{"compound": "WSi2", "space_group": "Fmmm", "method": "vdW-DF3-opt1", "unit-cell volume (12 atoms) [Å³]": 163.3, "volume per atom [Å³]": 13.61}
{"compound": "rhombohedral BiAlO3", "space_group": "#146", "method": "SevenNet-0 (machine-learned potential)", "unit-cell volume (hexagonal axes) [Å³]": 371.2, "number of atoms in the cell": 30, "volume per atom [Å³]": 12.37}
{"compound": "cubic Laves phase MgZn2", "method": "DFT-PBEsol", "unit-cell volume (24 atoms) [Å³]": 381.6}
{"compound": "defect chalcopyrite HgAl2Se4", "space_group": "I-4", "method": "DFT-PBEsol", "unit-cell volume (14 atoms) [Å³]": 354.8, "volume per atom [Å³]": 25.34}
{"compound": "monoclinic ZrW2S5Se", "space_group": "#8", "method": "r²SCAN+rVV10", "unit-cell volume [Å³]": 364.9, "number of atoms in the cell": 18}
{"compound": "triclinic CaLa2Y6", "space_group": "#2", "method": "DFT-r2SCAN", "unit-cell volume (Z = 2) [Å³]": 634.1, "volume per atom [Å³]": 35.23}
{"compound": "cubic K2AgSbCl6", "method": "DFT-PBEsol", "unit-cell volume [Å³]": 1148, "number of formula units Z": 4}
{"compound": "orthorhombic Mg9Pd11Ga4", "space_group": "#65", "method": "DFT-r2SCAN", "unit-cell volume [Å³]": 759.4, "number of atoms in the cell": 48, "volume per atom [Å³]": 15.82}
{"compound": "orthorhombic Y3Ir", "space_group": "#63", "method": "N12", "unit-cell volume (16 atoms) [Å³]": 419.6, "volume per atom [Å³]": 26.22}
{"compound": "cubic diamond (carbon)", "method": "AM05", "unit-cell volume [Å³]": 44.73, "number of atoms in the cell": 8}
{"compound": "trigonal Nb2Ta2CN3", "space_group": "#156", "method": "PET-MAD-S 1.6 (machine-learned potential)", "unit-cell volume [Å³]": 88.52, "number of formula units Z": 1}
{"compound": "rhombohedral Hg2SeTe", "space_group": "#160", "method": "AM05", "unit-cell volume (hexagonal axes) [Å³]": 395.6, "number of formula units Z": 3, "volume per atom [Å³]": 32.97}
{"compound": "trigonal GeV7C7Sn", "space_group": "#156", "method": "DFT-PBE", "unit-cell volume (16 atoms) [Å³]": 203.5, "volume per atom [Å³]": 12.72}
{"compound": "monoclinic GaAlSi2C2N2", "space_group": "#6", "method": "DFT-r2SCAN", "unit-cell volume [Å³]": 84.48, "number of formula units Z": 1}
{"compound": "ScAu4Zn", "space_group": "P-1", "method": "DFT-HSE06", "unit-cell volume [Å³]": 105.4, "number of atoms in the cell": 6}
{"compound": "GeSi4", "space_group": "Imma", "method": "DFT-PBE", "unit-cell volume [Å³]": 420.1, "number of atoms in the cell": 20}
{"compound": "rhombohedral Pd3Co2AgIn2", "space_group": "#160", "method": "DFT-HSE06", "remark": "doubtful", "unit-cell volume (hexagonal axes) [Å³]": 390.9, "number of atoms in the cell": 24}
{"compound": "cubic NiZn3", "space_group": "#221", "method": "PET-OMat-S (machine-learned potential)", "unit-cell volume (4 atoms) [Å³]": 52.51, "volume per atom [Å³]": 13.13}
{"compound": "monoclinic PdSnTe4", "space_group": "#14", "method": "DFT-PBEsol", "unit-cell volume [Å³]": 340.4, "number of atoms in the cell": 12}
{"compound": "perovskite manganese titanate", "method": "r²SCAN+U", "unit-cell volume [Å³]": 207.2, "number of formula units Z": 4, "volume per atom [Å³]": 10.36}
{"compound": "trigonal Ga5AlAs6", "space_group": "#156", "method": "PET-OMat-S (machine-learned potential)", "unit-cell volume [Å³]": 285.3, "number of atoms in the cell": 12}
{"compound": "RbNaLi4Sb2", "space_group": "R-3m", "method": "DFT-r2SCAN", "unit-cell volume (hexagonal axes) [Å³]": 592.8, "number of formula units Z": 3, "volume per atom [Å³]": 24.70}
{"compound": "monoclinic K3LuF6", "space_group": "#12", "method": "DFT-r2SCAN", "unit-cell volume (20 atoms) [Å³]": 368.4}
{"compound": "triclinic Cu2InAlSSe3", "space_group": "#1", "method": "DFT-PBEsol", "unit-cell volume (8 atoms) [Å³]": 174.0, "volume per atom [Å³]": 21.75}